First-principles data

At the DFT-r2SCAN level, the (312̄) face of Ti₂Sc₃N₄ (space group C2/m, #12) shows a work function Φ of 2.9 eV. At the DFT-r2SCAN level, the (113) surface of Ta6W3Re (space group P21/m) shows a work function Φ of 4.8 eV. According to DFT-r2SCAN, the (100) face of Al₁₆Ir₇Sc₆ (space group Fm3̄m, #225) (terminated by a half-occupied layer of Al over 4 Al and Sc) has a work function Φ of 4.1 eV. At the DFT-r2SCAN level, the (100) surface of Li2AuGe (space group F-43m) (ending in LiGe over LiAu) shows a work function Φ of 3.8 eV. According to HSE12s, the (110) face of IrNb₈ (space group I4/mmm, #139) (t_film = 13.7 Å) has a work function Φ of 4.6 eV. At the DFT-r2SCAN level, the (100) face of GaHfNi₂ (space group Fm3̄m, #225) (terminated by 2 Ni over HfGa) shows a work function Φ of 4.5 eV. At the DFT-r2SCAN level, the (011̄3) face of dizirconium carbide (Zr₂C) (space group P3̄m1, #164) shows a work function Φ of 3.3 eV. According to r2SCAN+rVV10, the (111) face of CuHf (space group Cmcm, #63) has a work function Φ of 4.3 eV.